Simulation summary

With HSE06+SOC, we obtain for holes in Li6WN4 (P42/nmc) a thermoelectric power at 600 K and a carrier density of 1e+18 cm⁻³ of 710 μV K⁻¹, a thermoelectric power at 600 K and a carrier density of 1e+19 cm⁻³ of 512 μV K⁻¹, a thermoelectric power at 600 K and a carrier density of 1e+20 cm⁻³ of 318 μV K⁻¹ and a thermoelectric power at 600 K and a carrier density of 1e+21 cm⁻³ of 153 μV K⁻¹.

With r²SCAN+SOC, we obtain for holes in Cu2BeSiTe4 (I-42m, #121) (remark: The undoped crystal's own electrons and holes change the coefficient by 10 μV/K or more up to 10¹⁸ per cm³ at 300 K, up to 10¹⁹ at 600 K and up to 10²⁰ at 900 K, and the second set's often at heavier doping and lower temperature too. Those values, of which some even have their sign reversed, hang on the gap, and on giving electrons and holes the same relaxation time. r2SCAN usually makes a gap too narrow. HSE06 gives these bands a gap of 0.64 eV) a thermoelectric power at 600 K and a carrier density of 1e+18 cm⁻³ of -5 μV K⁻¹, a thermoelectric power at 600 K and a carrier density of 1e+19 cm⁻³ of 201 μV K⁻¹, a thermoelectric power at 600 K and a carrier density of 1e+20 cm⁻³ of 163 μV K⁻¹ and a thermoelectric power at 600 K and a carrier density of 1e+21 cm⁻³ of 69 μV K⁻¹.

With HSE06+SOC, we obtain for holes in MgHgCd2S4 (I-42m, #121) a thermoelectric power at 600 K and a carrier density of 1e+18 cm⁻³ of 701 μV K⁻¹, a thermoelectric power at 600 K and a carrier density of 1e+19 cm⁻³ of 503 μV K⁻¹, a thermoelectric power at 600 K and a carrier density of 1e+20 cm⁻³ of 309 μV K⁻¹ and a thermoelectric power at 600 K and a carrier density of 1e+21 cm⁻³ of 135 μV K⁻¹.

With r²SCAN+SOC, we obtain for conduction electrons in CaMgZnF6 (P-31c, #163) a thermoelectric power at 600 K and a carrier density of 1e+18 cm⁻³ of -508 μV K⁻¹, a thermoelectric power at 600 K and a carrier density of 1e+19 cm⁻³ of -312 μV K⁻¹ and a thermoelectric power at 600 K and a carrier density of 1e+20 cm⁻³ of -137 μV K⁻¹.

Calculations on holes in C6H6AgClN4O4 (P-1) with HSE06+SOC yield a thermoelectric power at 600 K and a carrier density of 1e+18 cm⁻³ of 760 μV K⁻¹, a thermoelectric power at 600 K and a carrier density of 1e+19 cm⁻³ of 561 μV K⁻¹, a thermoelectric power at 600 K and a carrier density of 1e+20 cm⁻³ of 363 μV K⁻¹ and a thermoelectric power at 600 K and a carrier density of 1e+21 cm⁻³ of 163 μV K⁻¹.

Calculations on holes in Cu2CdSnTe4 (I-42m) with r²SCAN+SOC (remark: The undoped crystal's own electrons and holes change the coefficient by 10 μV/K or more up to 10¹⁹ per cm³ at 300 K, up to 10²⁰ at 600 K and up to 10²⁰ at 900 K, and the second set's often at heavier doping and lower temperature too. Those values, of which some even have their sign reversed, hang on the gap, and on giving electrons and holes the same relaxation time. r2SCAN usually makes a gap too narrow. HSE06 gives these bands a gap of 0.51 eV) yield a thermoelectric power at 600 K and a carrier density of 1e+18 cm⁻³ of -54 μV K⁻¹, a thermoelectric power at 600 K and a carrier density of 1e+19 cm⁻³ of 9 μV K⁻¹, a thermoelectric power at 600 K and a carrier density of 1e+20 cm⁻³ of 150 μV K⁻¹ and a thermoelectric power at 600 K and a carrier density of 1e+21 cm⁻³ of 67 μV K⁻¹.

With HSE06+SOC, we obtain for electrons in PbSe (P63mc) a thermoelectric power at 600 K and a carrier density of 1e+18 cm⁻³ of -41 μV K⁻¹, a thermoelectric power at 600 K and a carrier density of 1e+19 cm⁻³ of -192 μV K⁻¹, a thermoelectric power at 600 K and a carrier density of 1e+20 cm⁻³ of -158 μV K⁻¹ and a thermoelectric power at 600 K and a carrier density of 1e+21 cm⁻³ of -51 μV K⁻¹.

Calculations on holes in Mg2HgCdSe4 (I-42m, #121) with r²SCAN+SOC yield a thermoelectric power at 600 K and a carrier density of 1e+18 cm⁻³ of 650 μV K⁻¹, a thermoelectric power at 600 K and a carrier density of 1e+19 cm⁻³ of 453 μV K⁻¹, a thermoelectric power at 600 K and a carrier density of 1e+20 cm⁻³ of 265 μV K⁻¹ and a thermoelectric power at 600 K and a carrier density of 1e+21 cm⁻³ of 116 μV K⁻¹.

With r²SCAN+SOC, we obtain for holes in Ba2SrB2S6 (C2/m, #12) a thermoelectric power at 600 K and a carrier density of 1e+18 cm⁻³ of 659 μV K⁻¹, a thermoelectric power at 600 K and a carrier density of 1e+19 cm⁻³ of 461 μV K⁻¹, a thermoelectric power at 600 K and a carrier density of 1e+20 cm⁻³ of 266 μV K⁻¹ and a thermoelectric power at 600 K and a carrier density of 1e+21 cm⁻³ of 98 μV K⁻¹.

With r²SCAN+SOC, we obtain for holes in Cs2NaBiCl6 (Fm-3m) a thermoelectric power at 600 K and a carrier density of 1e+18 cm⁻³ of 763 μV K⁻¹, a thermoelectric power at 600 K and a carrier density of 1e+19 cm⁻³ of 564 μV K⁻¹, a thermoelectric power at 600 K and a carrier density of 1e+20 cm⁻³ of 365 μV K⁻¹ and a thermoelectric power at 600 K and a carrier density of 1e+21 cm⁻³ of 159 μV K⁻¹.

With r²SCAN+SOC, we obtain for electrons in ZrBeSi (P63/mmc) (remark: The undoped crystal's own electrons and holes change the coefficient by 10 μV/K or more up to 10²¹ per cm³ at 300 K, up to 10²¹ at 600 K and up to 10²¹ at 900 K, and the second set's often at heavier doping and lower temperature too. Those values hang on the overlap, and on giving electrons and holes the same relaxation time. HSE06 gives these bands no gap) a thermoelectric power at 600 K and a carrier density of 1e+18 cm⁻³ of -15 μV K⁻¹, a thermoelectric power at 600 K and a carrier density of 1e+19 cm⁻³ of -15 μV K⁻¹, a thermoelectric power at 600 K and a carrier density of 1e+20 cm⁻³ of -20 μV K⁻¹ and a thermoelectric power at 600 K and a carrier density of 1e+21 cm⁻³ of -43 μV K⁻¹.

With r²SCAN+SOC, we obtain for conduction electrons in Zn2SiS4 (I-42m, #121) a thermoelectric power at 600 K and a carrier density of 1e+18 cm⁻³ of -465 μV K⁻¹, a thermoelectric power at 600 K and a carrier density of 1e+19 cm⁻³ of -272 μV K⁻¹, a thermoelectric power at 600 K and a carrier density of 1e+20 cm⁻³ of -124 μV K⁻¹ and a thermoelectric power at 600 K and a carrier density of 1e+21 cm⁻³ of -88 μV K⁻¹.

Calculations on conduction electrons in Hf3O3N2 (Cmc2_1, #36) with HSE06+SOC yield a thermoelectric power at 600 K and a carrier density of 1e+18 cm⁻³ of -732 μV K⁻¹, a thermoelectric power at 600 K and a carrier density of 1e+19 cm⁻³ of -534 μV K⁻¹, a thermoelectric power at 600 K and a carrier density of 1e+20 cm⁻³ of -337 μV K⁻¹ and a thermoelectric power at 600 K and a carrier density of 1e+21 cm⁻³ of -153 μV K⁻¹.

With HSE06+SOC, we obtain for conduction electrons in Ga(NH3)F3 (Aem2, #39) a thermoelectric power at 600 K and a carrier density of 1e+18 cm⁻³ of -502 μV K⁻¹, a thermoelectric power at 600 K and a carrier density of 1e+19 cm⁻³ of -306 μV K⁻¹ and a thermoelectric power at 600 K and a carrier density of 1e+20 cm⁻³ of -130 μV K⁻¹.

With r²SCAN+SOC, we obtain for electrons in MgSc2HfN4 (P2/m) (remark: The undoped crystal's own electrons and holes change the coefficient by 10 μV/K or more up to 10¹⁸ per cm³ at 300 K, up to 10¹⁹ at 600 K and up to 10²⁰ at 900 K, and the second set's often at heavier doping and lower temperature too. Those values hang on the gap, and on giving electrons and holes the same relaxation time. r2SCAN usually makes a gap too narrow. HSE06 gives these bands a gap of 0.72 eV) a thermoelectric power at 600 K and a carrier density of 1e+18 cm⁻³ of -114 μV K⁻¹, a thermoelectric power at 600 K and a carrier density of 1e+19 cm⁻³ of -178 μV K⁻¹ and a thermoelectric power at 600 K and a carrier density of 1e+20 cm⁻³ of -120 μV K⁻¹.

With HSE06+SOC, we obtain for holes in Sc2GeO5 (C2/c, #15) a thermoelectric power at 600 K and a carrier density of 1e+18 cm⁻³ of 754 μV K⁻¹, a thermoelectric power at 600 K and a carrier density of 1e+19 cm⁻³ of 556 μV K⁻¹, a thermoelectric power at 600 K and a carrier density of 1e+20 cm⁻³ of 357 μV K⁻¹ and a thermoelectric power at 600 K and a carrier density of 1e+21 cm⁻³ of 150 μV K⁻¹.

Calculations on holes in Bi3AsS3 (P2_1/m, #11) with HSE06+SOC yield a thermoelectric power at 600 K and a carrier density of 1e+18 cm⁻³ of 38 μV K⁻¹, a thermoelectric power at 600 K and a carrier density of 1e+19 cm⁻³ of 124 μV K⁻¹, a thermoelectric power at 600 K and a carrier density of 1e+20 cm⁻³ of 154 μV K⁻¹ and a thermoelectric power at 600 K and a carrier density of 1e+21 cm⁻³ of 66 μV K⁻¹.

Calculations on conduction electrons in InSeF (C2/m, #12) with HSE06+SOC yield a thermoelectric power at 600 K and a carrier density of 1e+18 cm⁻³ of -408 μV K⁻¹, a thermoelectric power at 600 K and a carrier density of 1e+19 cm⁻³ of -218 μV K⁻¹ and a thermoelectric power at 600 K and a carrier density of 1e+20 cm⁻³ of -73 μV K⁻¹.

Calculations on conduction electrons in Sc4Te5S (C2/m, #12) with r²SCAN+SOC (remark: The undoped crystal's own electrons and holes change the coefficient by 10 μV/K or more up to 10²⁰ per cm³ at 300 K, up to 10²¹ at 600 K and up to 10²¹ at 900 K, and the second set's often at heavier doping and lower temperature too. Those values, of which some even have their sign reversed, hang on the overlap, and on giving electrons and holes the same relaxation time. r2SCAN can close a real gap) yield a thermoelectric power at 600 K and a carrier density of 1e+21 cm⁻³ of -33 μV K⁻¹.

Calculations on conduction electrons in gamma-TeO2 (P2_12_12_1, #19) with r²SCAN+SOC yield a thermoelectric power at 600 K and a carrier density of 1e+18 cm⁻³ of -627 μV K⁻¹, a thermoelectric power at 600 K and a carrier density of 1e+19 cm⁻³ of -429 μV K⁻¹, a thermoelectric power at 600 K and a carrier density of 1e+20 cm⁻³ of -240 μV K⁻¹ and a thermoelectric power at 600 K and a carrier density of 1e+21 cm⁻³ of -91 μV K⁻¹.

With HSE06+SOC, we obtain for holes in RbSbBrF3 (P-1, #2) (remark: The holes are so heavy that they may hop rather than move in bands, which the calculation assumes) a thermoelectric power at 600 K and a carrier density of 1e+18 cm⁻³ of 768 μV K⁻¹, a thermoelectric power at 600 K and a carrier density of 1e+19 cm⁻³ of 570 μV K⁻¹, a thermoelectric power at 600 K and a carrier density of 1e+20 cm⁻³ of 371 μV K⁻¹ and a thermoelectric power at 600 K and a carrier density of 1e+21 cm⁻³ of 166 μV K⁻¹.

Calculations on holes in elpasolite Rb2NaAlF6 (Fm-3m, #225) with HSE06+SOC (remark: The holes are so heavy that they may hop rather than move in bands, which the calculation assumes) yield a thermoelectric power at 600 K and a carrier density of 1e+18 cm⁻³ of 886 μV K⁻¹, a thermoelectric power at 600 K and a carrier density of 1e+19 cm⁻³ of 688 μV K⁻¹, a thermoelectric power at 600 K and a carrier density of 1e+20 cm⁻³ of 490 μV K⁻¹ and a thermoelectric power at 600 K and a carrier density of 1e+21 cm⁻³ of 291 μV K⁻¹.

With r²SCAN+SOC, we obtain for holes in AsTe (P-3m1, #164) (remark: The undoped crystal's own electrons and holes change the coefficient by 10 μV/K or more up to 10¹⁹ per cm³ at 300 K, up to 10²⁰ at 600 K and up to 10²⁰ at 900 K, and the second set's often at heavier doping and lower temperature too. Those values, of which some even have their sign reversed, hang on the overlap, and on giving electrons and holes the same relaxation time. r2SCAN can close a real gap) a thermoelectric power at 600 K and a carrier density of 1e+20 cm⁻³ of 57 μV K⁻¹.

Calculations on electrons in C12H8FeN10 (C2/m) with r²SCAN+SOC (remark: The undoped crystal's own electrons and holes change the coefficient by 10 μV/K or more up to 10¹⁸ per cm³ at 900 K, and the second set's often at heavier doping and lower temperature too. Those values hang on the gap, and on giving electrons and holes the same relaxation time. r2SCAN usually makes a gap too narrow. HSE06 gives these bands a gap of 2.90 eV; The electrons are so heavy that they may hop rather than move in bands, which the calculation assumes) yield a thermoelectric power at 600 K and a carrier density of 1e+18 cm⁻³ of -745 μV K⁻¹, a thermoelectric power at 600 K and a carrier density of 1e+19 cm⁻³ of -547 μV K⁻¹, a thermoelectric power at 600 K and a carrier density of 1e+20 cm⁻³ of -348 μV K⁻¹ and a thermoelectric power at 600 K and a carrier density of 1e+21 cm⁻³ of -143 μV K⁻¹.